Crystal	Symmetry	Functional	Result
SrGa2P2	R-3m	r2SCAN50+SOC	unit cell volume (hexagonal axes, 15 atoms) 330.1 Å³
Mg3Se2S	P-3m1	r2SCAN+rVV10	unit cell volume 116.0 Å³; number of formula units Z 1